r²SCAN gives amorphous Co72Fe18B10 (remark: a learned potential made the glass) a S_vib(300 K) of 3.33 k_B per atom and a ZPVE of 42.0 meV per atom.

r2SCAN+rVV10 gives amorphous Ta18.5Y6.9Si6O68.6 (remark: a learned potential made the glass) a S_vib(300 K) of 2.39 k_B per atom and a ZPVE of 75.5 meV per atom.